{"formula": "orthorhombic chromium vanadate", "xc": "PBE", "cell volume V [Å³]": 284.8, "number of formula units Z": 4}
{"formula": "Be2Cd2ZnHgS6", "sg": "Cm", "xc": "PBEsol", "cell volume V [Å³]": 482.9, "number of formula units Z": 2}